First-principles data

Crystal; experimental value; Theory; Valence-band offset (film minus the substrate) [eV]; Conduction-band offset (film minus the substrate) [eV]
aluminum nitride (10-10) (P63mc)/sodium phosphide (10-11) (P63/mmc); -; r2SCAN+rVV10 with HSE06 band edges; -1.17; 3.32
disilicon dinitride oxide (010) (Cmc21)/barium orthostannate (001) (I4/mmm); -; r2SCAN+rVV10 with HSE06 band edges; 0.67; 2.90
silicon (100) (Fd-3m)/zirconia (110) (Fm-3m); the interface of Si with ZrO2: valence band offset 3 eV (Si's edge is the higher, ultrathin film on Si, X-ray photoemission), conduction band offset 2 eV (ZrO2's edge is the higher, film, about 1.2 nm SiO2 layer at interface, electron photoinjection); r2SCAN+rVV10 with HSE06 band edges; 3.41; -0.466
CsAuCl3 (100) (I4/mmm)/zirconia (001) (P42/nmc), lattice match 2; -; r2SCAN+rVV10 with HSE06 band edges; 1.81; -3.04